compound; symmetry; case; method; remark; result; experiment
barium sulfide BaS6; Pbca; -; hybrid DFT (HSE06); -; computed band-gap energy 1.91 eV; -
Ba2IrCuAl4 intermetallic; Amm2; -; DFT-PBEsol; -; average volume per atom 23.2 A^3/atom; -
calcium iridium oxide Ca4IrO6; R-3c; Si incorporated on the O sublattice (SiO), 1 in 24; r²SCAN+rVV10; doubtful: it includes the strain energy of another functional's geometry; substitutional energy 5.21 eV; -
hafnium vanadium oxide HfV2O6; C2/m; at 300 K; r²SCAN+U; -; "lattice thermal conductivity (kL) 7.1 W m⁻¹ K⁻¹; κL (isotopically pure) 7.1 W m⁻¹ K⁻¹; lattice contribution to the thermal conductivity with 100 nm grains 4.7 W m⁻¹ K⁻¹; phononic thermal diffusivity 3.2 mm²/s; CV/V 2.24 MJ/(m³ K); heat-capacity-weighted anharmonic linewidth (% of frequency) 2.3"; -
barium zinc aluminum silicide BaZn2AlSi; Imm2; -; DFT (r2SCAN); -; "nearest-neighbour Zn–Zn distance 2.61 Å; Al–Si nearest-neighbor distance 2.62 Å; Ba–Si nearest-neighbor distance 3.35 Å"; -
La6Pt2Se3S; C2/m; -; r²SCAN+rVV10; -; "lanthanum 5d density of states at the Fermi energy per eV per lanthanum atom 0.98; lanthanum 4f density of states at the Fermi energy per eV per lanthanum atom 0.11; platinum 5d density of states at the Fermi energy per eV per platinum atom 0.12; selenium 4p density of states at the Fermi energy per eV per selenium atom 0.085; sulfur 3p density of states at the Fermi energy per eV per sulfur atom 0.060"; -
D022 NbAl3; -; -; MGGAC; -; computed band-gap energy 0.00 eV; NbAl3 (phase not stated): band gap = 0 eV (metallic, no gap)
sodium tantalum oxide NaTa3O8; Ibam; -; r²SCAN shifted to the HSE06 gap; -; "RI at 589 nm (along a) 2.28; refractive index for 589 nm light polarised parallel to the b-axis 2.23; refractive index nc at 589 nm 2.17"; -
Magnéli phase V4O7; -; -; r²SCAN+U; -; "energy above hull (E_hull) 0.0 meV per atom; density 4.69 g/cc"; -
O6 Sb2 U1; C2/m; 2D slab, 1 layer; HISS; -; surface ionization energy 7.36 eV; -
ZnY intermetallic; Pm-3m; on the lattice of MgY; PET-OMat-S (machine-learned potential); without LO-TO splitting; highest Γ-point phonon frequency 90 cm^-1; -
YZrW4; F-43m; -; DFT (r2SCAN); -; "EFG tensor eigenvalue Vzz for Y 0.00 ×10²¹ V/m²; EFG tensor eigenvalue Vzz for Zr 0.00 ×10²¹ V/m²; EFG tensor eigenvalue Vzz for W -15.3 ×10²¹ V/m²; asymmetry parameter η of the W EFG tensor 0.00"; -